Simulation summary

With MACE-MPA-0 (machine-learned potential), we obtain for Ba3HfTi2O9 in P4mm a volume of the unit cell of 206.5 Å³ and a number of atoms in the cell of 15.

With PBEsol, we obtain for tetragonal NbFeN2 in P-4m2 (remark: doubtful) a unit cell volume (Z = 1) of 44.18 Å³.

Calculations on CdGa2Se3 in C2/m with r2SCAN yield a volume of the unit cell (24 atoms) of 639.1 Å³.

With SevenNet-0+D3(BJ) (machine-learned potential), we obtain for orthorhombic CuS2Cl in C2221 a volume of the unit cell of 346.0 Å³, a number of atoms in the cell of 16 and a volume per atom of 21.63 Å³.

Calculations on tetragonal ZrScTi2Ni8In4 in I4/mmm with r2SCAN yield a volume of the conventional unit cell of 468.9 Å³, a number of formula units Z of 2 and a volume per atom of 14.65 Å³.

With HSE06, we obtain for KHS in I4mm a volume of the unit cell of 156.4 Å³ and a number of formula units Z of 2.

Calculations on monoclinic Ca2Pd2O5 in P21/c with r2SCAN yield a cell volume V (Z = 4) of 451.1 Å³.

Calculations on trigonal W2VSe4Te2 in P3m1 with rVV10 yield a unit cell volume of 211.0 Å³, a number of atoms in the cell of 9 and a volume per atom of 23.45 Å³.

With PET-MAD-S 1.6+D3(BJ) (machine-learned potential), we obtain for monoclinic HfSiO4 in P21/c a unit cell volume (Z = 2) of 118.5 Å³ and a volume per atom of 9.875 Å³.

Calculations on tetragonal ordered In0.2Ga0.8P0.2Sb0.8 in I-4 with r2SCAN yield a volume of the unit cell of 559.1 Å³ and a number of atoms in the cell of 20.

With PBEsol, we obtain for Al3AsSb2 in P3m1 a cell volume (6 atoms) of 162.8 Å³.

Calculations on CdS in P42/mnm with r2SCAN yield a volume of the unit cell (Z = 4) of 213.3 Å³.

Calculations on monoclinic MgBe2H6 in C2/m with HSE06 yield a volume of the unit cell of 149.4 Å³ and a number of formula units Z of 2.

With PBEsol, we obtain for monoclinic Hf2ZrSe5S in Cm a conventional cell volume of 433.1 Å³ and a number of formula units Z of 2.

Calculations on tetragonal BaSrCuO2Se in I4/mmm with r2SCAN yield a volume of the conventional unit cell (24 atoms) of 456.6 Å³.

Calculations on tetragonal W3Al4 in I4/mmm with r2SCAN yield a conventional cell volume (14 atoms) of 213.6 Å³ and a volume per atom of 15.26 Å³.